Calculated properties

* V₂FePt₆ (space group #189): SevenNet-0 (machine-learned potential) (remark: not the ground state; without LO-TO splitting) highest Γ-point phonon frequency 198 cm-1
* CuAl₅Se₈ (space group #111): r²SCAN (remark: without LO-TO splitting) highest Γ-point phonon frequency 425 cm-1